Within r²SCAN, ScGa₅N₆ (space group Cm, No. 8) is found to have a mean interatomic distance between gallium and its 4 nearest neighbouring atoms of 1.958 Å and a mean interatomic distance between scandium and its 4 nearest neighbouring atoms of 2.069 Å.

In₃GaAlAs₂Sb₃ (space group Cm, No. 8) was studied in r²SCAN, where its mean interatomic distance between gallium and its 4 nearest neighbouring atoms equals 2.614 Å and its mean interatomic distance between indium and its 4 nearest neighbouring atoms equals 2.746 Å.